r2SCAN predicts that the (001) surface of Ba4CaMg in P4/mmm (ending in Ba over Ca and, on the other side, ending in Ba over Mg) has an averaged surface energy E_surf of 0.27 J m-2 and an average isotropic surface stress (positive = tensile) of 0.2 N/m.
r2SCAN gives tetragonal LaAuIn₂ in I4/mmm a bulk modulus B0 of 63 GPa.
LDA gives A15 Nb3Si in Pm-3n a near-Fermi-level density of states (DOS, window half-width ≈ 0.4 eV) of 1.109 states/eV per atom.
r2SCAN gives Ti13Ir8Al9 in R3m a magnetisation μ0M of 0.024 T and a spin polarization of the density of states at the Fermi level of 2 %.
r2SCAN predicts that V2H on ZnO(0001) has an interface energy per unit area of -2.17 J m-2.
r2SCAN gives Ni3Sn in Fm-3m a total magnetic moment per atom of 0.00 μB per atom.
r2SCAN gives Ba2Ag2Ga in C2/m a modulus of rigidity of 10.4 GPa, an E of 27.7 GPa, a Poisson ratio (ν) of 0.34, a density ρ of 5.73 g cm⁻³, a bulk modulus (K) of 27.6 GPa and a universal elastic anisotropy index of 0.19.
r2SCAN+rVV10 gives amorphous Hf73Ti27 oxide (remark: a learned potential made the glass; this method failed its lab check; its conductivities tend to be low) a thermal conductivity at 100 K from Allen-Feldman theory of 0.412 W m-1 K-1, a thermal conductivity at 150 K from Allen-Feldman theory of 0.586 W m-1 K-1, a thermal conductivity at 200 K from Allen-Feldman theory of 0.722 W m-1 K-1, a thermal conductivity at 250 K from Allen-Feldman theory of 0.822 W m-1 K-1, a thermal conductivity at 400 K from Allen-Feldman theory of 0.988 W m-1 K-1 and a thermal conductivity at 500 K from Allen-Feldman theory of 1.04 W m-1 K-1.
HSE06 predicts that orthorhombic CH₂O₂·HF in Pnma has a computed VBM–CBM gap of 7.53 eV.
r2SCAN gives cubic SrCaPtAg in F4̄3m an abs. cross section per particle volume (small sphere in water, 400–700 nm) of 27 μm²/μm³ and an abs. cross section per particle volume (small sphere in water, 700–1350 nm) of 8.9 μm²/μm³.
HSE06 predicts that a silver-site vacancy in tetragonal AgMgAsO₄ in I4̄ (remark: further charges may be stable) has a (0/-) CTL above the VBM of 0.78 eV and a (0/-) CTL below the CBM of 2.73 eV.
r2SCAN predicts that Na2CrSb2S6 in C2/m has a S 3p-band center vs. EF (occupied states) of -3.23 eV.